According to the RPA on the bulk modulus (on r2SCAN's orbitals), Ga3Te (space group R-3m) has a bulk modulus in the random-phase approximation of 46.7 GPa.
According to r2SCAN, TaNbMo2 (space group Pmmm) (-3% (010) biaxial strain, out-of-plane dimension fixed) has a lowest q = 0 optical phonon frequency ν_opt (minus sign if imaginary) of 172.8 1/cm.
According to PET-MAD-S 1.6 (machine-learned potential), V_Nb^{0} (next to 8 Nb) in Nb3Mo (space group Fm-3m) (32-atom supercell, Mo-rich conditions) has a formation energy of 1.96 eV.
According to r2SCAN, ScHfZr2 (space group R3m) has a saturation magnetic polarisation Js of 0.079 T and a spin polarisation P(EF) of 3 %.